First-principles data

4H hexagonal Ag
functional: r2SCAN with the coupling to phonons
r2SCAN electronic specific heat coefficient γ, including any spin-orbit correction: 0.72 mJ/(mol K²)
measured: Ag (Fm-3m): Sommerfeld coefficient 0.67 mJ/(mol K²) (low-temperature calorimetry)

Hf2 O5 Zn1 in #62
functional: PET-MAD, harmonic, on a structure that the potential relaxed and DFT didn't
upper-to-lower edge frequency ratio of the lowest phonon band gap (machine-learning potential, 1 if no gap): 1
zero-point energy from a machine-learned potential: 65.5 meV per atom
harmonic lattice entropy at 298 K from ML force field phonons: 160.8 J/(mol K)

chenite (Pb₄Cu(SO₄)₂(OH)₆)
functional: DFT (r2SCAN)
constant-volume heat capacity (Cv, 50 K): 130 J/(mol K)
constant-volume heat capacity (Cv, 100 K): 227 J/(mol K)
constant-volume heat capacity (Cv, 200 K): 354 J/(mol K)
constant-volume heat capacity (Cv, 298 K): 435 J/(mol K)
constant-volume heat capacity (Cv, 600 K): 554 J/(mol K)
constant-volume heat capacity (Cv, 1000 K): 602 J/(mol K)

H1 V1 in #66
functional: DFT (PBEsol)
minimum optical phonon frequency ω_min at the Γ point (imaginary modes negative): 174.0 cm-1
average linear thermal expansion coefficient at room temperature: 5.536 10⁻⁶/K
mode-averaged Grüneisen parameter at room temperature: 1.211
isobaric heat capacity at room temperature: 25.08 J/(mol K)
standard entropy at 298.15 K: 27.18 J/(mol K)

Ge2 Ru2 Sm3 in #57
functional: DFT (r2SCAN)
DOS at the Fermi level: 0.34 per eV per atom
unenhanced Sommerfeld coefficient γ: 5.67 mJ/(mol K²)
D_calc: 8.82 g/cm³

Fe1 La1 Si2(100) surface in #63, t_film = 4.1 Å
functional: PBEsol+DMFT
Sommerfeld parameter γ: 10.484 mJ/(mol K²)

BaIr3Ga2 in P6/mmm
functional: DFT (r2SCAN)
energy above hull (E_hull): 47 meV per atom
atomisation energy per atom: 5.34 eV/atom
DOS at the Fermi level: 0.50 per eV per atom
unenhanced Sommerfeld coefficient γ: 7.08 mJ/(mol K²)
D_calc: 12.86 g/cm³
energy of formation including the spin-orbit interaction: -0.470 eV/atom

Au2SbTe2 in P-3m1
functional: r2SCAN+rVV10
energy above hull (E_hull): 109 meV per atom
atomisation energy per atom: 3.08 eV/atom
DOS at the Fermi level: 0.55 per eV per atom
unenhanced Sommerfeld coefficient γ: 6.45 mJ/(mol K²)
D_calc: 10.07 g/cm³
energy of formation including the spin-orbit interaction: -0.005 eV/atom